When crystalline HfTiC2 on amorphous ZrO2 is calculated with r2SCAN with HSE06 band edges (remark: a learned potential made the glass; doubtful), the hole barrier is 3.248 eV.
When amorphous Be0.6Hf0.4O1.4 on GaN is calculated with r2SCAN with hybrid band edges (remark: a learned potential made the glass), the hole barrier is 1.333 eV.
We ran r2SCAN with HSE06 band edges on the AuY/a-HfO2 interface (remark: a learned potential made the glass; doubtful) and found that its hole barrier is 4.39 eV.
When the crystalline ZrN/a-HfO2 interface, with 2 interfacial O atoms per nm² is calculated with r2SCAN with HSE06 band edges (remark: a learned potential made the glass; doubtful), the hole barrier is 3.973 eV.
We ran r2SCAN with HSE06 band edges on the MoSb/a-SiO2 interface (remark: a learned potential made the glass; doubtful) and found that its hole barrier is 4.79 eV.
When the BeTl/a-HfO2 interface is calculated with r2SCAN with HSE06 band edges (remark: a learned potential made the glass; doubtful), the hole barrier is 4.43 eV.
We ran r2SCAN with hybrid band edges on amorphous Al0.7Ta0.3O1.8 on 4H-SiC (remark: a learned potential made the glass) and found that its hole barrier is 2.89 eV.
We ran r2SCAN with HSE06 band edges on the Pb3W/a-Al2O3 interface (remark: a learned potential made the glass; doubtful) and found that its hole barrier is 4.263 eV.
We ran r2SCAN+rVV10 with HSE06 band edges on a Ta2C (10-10)/BiNbO4 (110) stack (remark: this method failed a lab check: a barrier's change between two metals on one substrate) and found that its hole barrier is 3.54 eV.
We ran r2SCAN with hybrid band edges on a-Sc0.6B0.4O1.5 on a 4H-SiC substrate (remark: a learned potential made the glass) and found that its hole barrier is 2.576 eV.
When the Au3Ru/a-HfO2 interface is calculated with r2SCAN with HSE06 band edges (remark: a learned potential made the glass; doubtful), the hole barrier is 3.077 eV.
We ran r2SCAN with HSE06 band edges on crystalline NbTc on amorphous ZrO2 with 7 O/nm² between them (remark: a learned potential made the glass; doubtful) and found that its hole barrier is 3.611 eV.